Calculated properties

compound  space group  case  functional  median free path (heat carriers) [nm]  median speed (heat carriers) [km/s]  median lifetime (heat carriers) [ps]
monoclinic Al4(P2S6)3  C2  absolute temperature 600 K  r²SCAN+rVV10  37  3.6  8.8
orthorhombic Ba2SnSb2 (barium tin antimonide)  Cmc21  absolute temperature 600 K  r²SCAN+rVV10  9.2  1.5  6.1